Calculated properties

## rhombohedral ZnInAsTe (No. 160)
r2SCAN+rVV10 results
avg. Bader vol. (Zn): 16.7 Å^3
avg. Bader vol. (In): 23.7 Å^3
avg. Bader vol. (As): 31.9 Å^3
avg. Bader vol. (Te): 40.4 Å^3

## triclinic Bi₂AlSe₂BrCl₄ (No. 2)
r2SCAN+rVV10 results
avg. Bader vol. (Bi): 23.9 Å^3
avg. Bader vol. (Al): 4.5 Å^3
avg. Bader vol. (Se): 31.7 Å^3
avg. Bader vol. (Br): 31.4 Å^3
avg. Bader vol. (Cl): 32.4 Å^3

## monoclinic C₂H₃O₇PU (No. 14)
r2SCAN+rVV10 results
avg. Bader vol. (U): 14.7 Å^3
avg. Bader vol. (H): 4.3 Å^3
avg. Bader vol. (C): 7.7 Å^3
avg. Bader vol. (P): 3.4 Å^3
avg. Bader vol. (O): 15.9 Å^3

## monoclinic Ag₂In₈Ga (No. 12)
r²SCAN results
avg. Bader vol. (Ag): 21.2 Å^3
avg. Bader vol. (In): 25.7 Å^3
avg. Bader vol. (Ga): 21.2 Å^3

## tetragonal CaRh₄Zn₈ (No. 139)
r²SCAN results
avg. Bader vol. (Ca): 12.9 Å^3
avg. Bader vol. (Rh): 18.8 Å^3
avg. Bader vol. (Zn): 14.1 Å^3

## trigonal LaYNi₂Ga₂ (No. 164)
r²SCAN results
avg. Bader vol. (La): 23.1 Å^3
avg. Bader vol. (Y): 15.0 Å^3
avg. Bader vol. (Ni): 19.7 Å^3
avg. Bader vol. (Ga): 20.8 Å^3

## RaCaMgP2 (Cmc21)
r2SCAN+rVV10 results
avg. Bader vol. (Ra): 33.2 Å^3
avg. Bader vol. (Ca): 14.1 Å^3
avg. Bader vol. (Mg): 6.8 Å^3
avg. Bader vol. (P): 40.6 Å^3

## hexagonal Cs₃Sb (No. 194)
r2SCAN+rVV10 results
avg. Bader vol. (Cs): 45.2 Å^3
avg. Bader vol. (Sb): 72.4 Å^3